DFT results

C$_{32}$H$_{36}$Br$_2$N$_4$ (P$\bar{1}$, No. 2) was studied in r2SCAN+rVV10 shifted to the HSE06 gap, where its threshold energy for direct absorption of 10 per micrometer equals 1.71 eV and its ideal solar conversion efficiency of a 0.5 micron thick PV cell without phonon-assisted absorption equals 26.4 %.
Within r2SCAN+rVV10 shifted to the HSE06 gap, Fr$_2$NaAmCl$_6$ (Fm$\bar{3}$m, No. 225) is found to have a threshold energy for direct absorption of 10 per micrometer of 6.76 eV, a linear absorption coefficient (direct transitions, 589 nm) of 0.00 per μm and an ideal solar conversion efficiency of a 0.5 micron thick PV cell without phonon-assisted absorption of 1.4 %.
RbKTe (F$\bar{4}$3m, No. 216) was studied in r2SCAN+rVV10 shifted to the HSE06 gap, where its threshold energy for direct absorption of 10 per micrometer equals 3.61 eV, its linear absorption coefficient (direct transitions, 589 nm) equals 0.00 per μm and its ideal solar conversion efficiency of a 0.5 micron thick PV cell without phonon-assisted absorption equals 4.5 %.
Within r2SCAN shifted to the HSE06 gap, BaPbOsO$_6$ (P312, No. 149) is found to have a threshold energy for direct absorption of 10 per micrometer of 1.38 eV and an ideal solar conversion efficiency of a 0.5 micron thick PV cell without phonon-assisted absorption of 27.7 %.
ytterbium aluminum garnet (Ia$\bar{3}$d, No. 230) was studied in r2SCAN shifted to the HSE06 gap, where its threshold energy for direct absorption of 10 per micrometer equals 5.83 eV, its linear absorption coefficient (direct transitions, 589 nm) equals 0.00 per μm and its ideal solar conversion efficiency of a 0.5 micron thick PV cell without phonon-assisted absorption equals 0.0 %.
C$_{18}$H$_{10}$O$_4$ (P$\bar{1}$, No. 2) was studied in r2SCAN+rVV10 shifted to the HSE06 gap, where its threshold energy for direct absorption of 10 per micrometer equals 2.16 eV, its linear absorption coefficient (direct transitions, 589 nm) equals 0.00 per μm and its ideal solar conversion efficiency of a 0.5 micron thick PV cell without phonon-assisted absorption equals 17.5 %.